{"formula": "Au3 Bi2 Sn1", "sg": "Fmmm", "xc": "DFT (r2SCAN)", "unit-cell volume [Å³]": 594.8, "number of formula units Z": 4}
{"formula": "B2 RuAl", "xc": "DFT (r2SCAN)", "unit-cell volume (Z = 1) [Å³]": 26.52}
{"formula": "Na4 Ni1 O4", "sg": "P-1", "xc": "r2SCAN+U", "unit-cell volume [Å³]": 241.4, "number of formula units Z": 2}
{"formula": "Ni2 Pb1 Zn1", "sg": "Fm-3m", "xc": "revPBE", "unit-cell volume (16 atoms) [Å³]": 243.9}
{"formula": "In4NAs3", "sg": "Amm2", "xc": "DFT-PBEsol", "unit-cell volume [Å³]": 392.4, "number of atoms in the cell": 16}
{"formula": "Ru2CoAl3", "sg": "P4/mmm", "xc": "MACE-MPA-0 (machine-learned potential)", "unit-cell volume (Z = 1) [Å³]": 77.88}
{"formula": "Au1 Ca2 Ge4 Zn3", "sg": "P-4m2", "xc": "DFT (r2SCAN)", "unit-cell volume (10 atoms) [Å³]": 194.1}
{"formula": "GeSi2C2", "sg": "R3m", "xc": "rev-vdW-DF2", "unit-cell volume (hexagonal axes, Z = 6) [Å³]": 381.9}
{"formula": "Ag1 Ca3 Ga3 Ge2", "sg": "P-62m", "xc": "DFT (r2SCAN)", "unit-cell volume (9 atoms) [Å³]": 188.9}
{"formula": "Cu1 Pt5", "sg": "P-62m", "xc": "SevenNet-l3i5 (machine-learned potential)", "unit-cell volume [Å³]": 91.26, "number of atoms in the cell": 6, "volume per atom [Å³]": 15.21}
{"formula": "C1 Co1 Pt1 Y2", "sg": "P4/mmm", "xc": "GAM", "unit-cell volume [Å³]": 90.08, "number of atoms in the cell": 5}
{"formula": "Ba1 Bi1 O6 Sb1 Sr1", "sg": "F-43m", "xc": "hybrid DFT (HSE06)", "unit-cell volume [Å³]": 617.9, "number of formula units Z": 4}
{"formula": "Ga1 Mg1 Pd1 Rh1", "sg": "F-43m", "xc": "HSE12s", "unit-cell volume (16 atoms) [Å³]": 227.2}
{"formula": "clausthalite (PbSe)", "xc": "rSCAN", "unit-cell volume [Å³]": 235.2, "number of atoms in the cell": 8, "volume per atom [Å³]": 29.40}
{"formula": "HgZn2S3", "sg": "Imm2", "xc": "PET-MAD-S 1.6 (machine-learned potential)", "unit-cell volume [Å³]": 258.2, "number of formula units Z": 2}
{"formula": "As2 Cs2 Sn1", "sg": "Ibam", "xc": "hybrid DFT (HSE06)", "unit-cell volume [Å³]": 813.6, "number of formula units Z": 4, "volume per atom [Å³]": 40.68}
{"formula": "Ca2 F6 Sr1", "sg": "I4/mmm", "xc": "PET-MAD-S 1.6 (machine-learned potential)", "unit-cell volume (18 atoms) [Å³]": 259.0}
{"formula": "S1 Se1 Zr1", "sg": "P-31m", "xc": "r2SCAN+rVV10", "unit-cell volume [Å³]": 879.1, "number of atoms in the cell": 36}
{"formula": "O3 Ta2 V1", "sg": "Imma", "xc": "DFT-PBE", "unit-cell volume (24 atoms) [Å³]": 285.4}
{"formula": "K1 Pd1 S2", "sg": "P2/m", "xc": "r2SCAN+rVV10", "unit-cell volume [Å³]": 173.3, "number of formula units Z": 2}
{"formula": "BaLuTe2Cl", "sg": "P4/mmm", "xc": "PET-MAD-S 1.6 (machine-learned potential)", "unit-cell volume [Å³]": 172.7, "number of atoms in the cell": 5}
{"formula": "Ba4SrIr3O12", "sg": "C2/m", "xc": "DFT (r2SCAN)", "unit-cell volume (40 atoms) [Å³]": 613.6, "volume per atom [Å³]": 15.34}
{"formula": "orthorhombic CdP2", "xc": "vdW-DF-C09", "unit-cell volume [Å³]": 274.2, "number of atoms in the cell": 12}
{"formula": "CsCl-type LaAs", "xc": "MACE-MPA-0 (machine-learned potential)", "unit-cell volume [Å³]": 52.78, "number of formula units Z": 1}